Ca₅Au₂Cd intermetallic [#140] by r²SCAN+rVV10 => unit cell volume (32 atoms) 922.9 Å³
LiRh₂Zn₃ intermetallic [#65] by r2SCAN meta-GGA => unit cell volume (Z = 2) 160.7 Å³
Ni₂AlBi intermetallic [#31] by PET-OMat-S (machine-learned potential) => unit cell volume 127.5 Å³, number of formula units Z 2
cesium zinc indium arsenide (CsZnInAs₂) [#12] by r²SCAN+rVV10 => unit cell volume (Z = 4) 601.4 Å³
potassium chromium oxide (KCrO₂) [#12] by DFT (PBEsol) => unit cell volume (Z = 2) 93.75 Å³, volume per atom 11.72 Å³
NaPtZn intermetallic [#129] by r2SCAN meta-GGA => cell volume 117.3 Å³, number of atoms in the cell 6
diamond-cubic Ge [Fd-3m] by DFT-LDA => unit cell volume 174.8 Å³, number of atoms in the cell 8
tantalum vanadium boride (TaVB₂) [#6] by DFT (PBEsol) => unit cell volume (Z = 1) 40.25 Å³
CoGa₁₅Si₈Te₈ [#5] by r²SCAN+rVV10 => volume of the conventional unit cell (Z = 2) 1606 Å³, volume per atom 25.10 Å³
CuC₂N₃ [#63] by PET-OMAD-S+D3(BJ) (machine-learned potential) => unit cell volume 296.9 Å³, number of formula units Z 4
LaPtGa₂ intermetallic [#63] by DFT (PBEsol) => unit-cell volume 332.3 Å³, number of atoms in the cell 16
magnesium zinc oxide (Mg₂Zn₃O₅) [#119] by PBE+D3(BJ) => unit cell volume 243.8 Å³, number of formula units Z 2, volume per atom 12.19 Å³